DFT results

With r²SCAN, we obtain for Pt4CoNi (P4/nmm) (sheared by +1.5% between the [110] and [001] axes) a density of states within about 0.4 eV of the Fermi energy of 0.850 states/eV per atom, a spin polarization near the Fermi level of -47.58 % and a maximum local spin moment of 2.193 Bohr magnetons.

Calculations on CoAl3 (Cmcm) with HSE (remark: doubtful: it includes the strain energy of another functional's geometry) yield a ΔH_f of -0.11 eV/atom. Experiment gives CoAl3 (phase not stated) a formation enthalpy of -36.4 kcal/mol (298 K).